Computed values

At the HSE12s level, Al5PBi2Sb2 [R3m] shows a unit-cell volume (hexagonal axes, Z = 3) of 850.4 Å³.